PBEsol+DMFT at 600 K, paramagnetic gives MnVO3 [P-1] (double counting: following, kelvin: 600) an Eg (DMFT, paramagnetic) of 0.6 eV and a largest dynamically screened local magnetic moment along a single axis in the paramagnetic phase (DMFT) of 4.8 μ_B.
r2SCAN gives orthorhombic lithium gold oxide (Li3AuO2) [Fmmm] a density ρ of 5.73 g cm⁻³, an energy above the convex hull of competing phases of 84 meV/atom and an E_coh per atom of 3.81 eV/atom.
r2SCAN gives orthorhombic sodium cadmium fluoride (NaCdF3) [Cmcm] an ion-clamped dielectric constant of 2.24, a minimum optical phonon frequency at q = 0 of 29 cm^-1 and a highest phonon frequency at Γ with the non-analytical term correction of 453 cm^-1.
r²SCAN+rVV10 predicts that triclinic tin ruthenium molybdenum selenide (SnRu6Mo12Se24) [P-1] has a V/N of 21 A^3/atom.